DFT results

compound; symmetry; functional; result
Co4 Mn1 Pb1 Y12; Immm; r2SCAN; "unit-cell volume (36 atoms) 917.3 Å³; volume per atom 25.48 Å³"
Fe8Ge; R-3; r2SCAN; unit-cell volume (hexagonal axes, Z = 3) 320.5 Å³
B1 Ni1 Pd1; Pmn21; SevenNet-l3i5 (machine-learned potential); "unit-cell volume 68.36 Å³; number of atoms in the cell 6; volume per atom 11.39 Å³"
beta-Sn3N4; -; rSCAN; unit-cell volume (Z = 2) 232.8 Å³
Ag2 Pb1 Te3; Imm2; PET-OMat-S (machine-learned potential); "unit-cell volume 426.0 Å³; number of formula units Z 2"
ScAlO3 perovskite; -; MACE-MPA-0 (machine-learned potential); unit-cell volume (Z = 4) 190.8 Å³
Na2 O3 Te1; Pma2; PBE; "unit-cell volume (12 atoms) 199.7 Å³; volume per atom 16.64 Å³"
Ba1 Ir1 Mn1 O6; P-31c; r2SCAN; "unit-cell volume (18 atoms) 259.2 Å³; volume per atom 14.40 Å³"
BaBeH4; P42/nmc; r2SCAN; "unit-cell volume (12 atoms) 154.2 Å³; volume per atom 12.85 Å³"
Li3 Sb1 Se3; R3c; r2SCAN; "unit-cell volume (hexagonal axes, 42 atoms) 966.0 Å³; volume per atom 23.00 Å³"
Na6(SO4)2S; Fm-3m; r2SCAN+rVV10; "unit-cell volume 960.2 Å³; number of formula units Z 4"
rocksalt GdP; -; PBEsol; "unit-cell volume 180.7 Å³; number of atoms in the cell 8"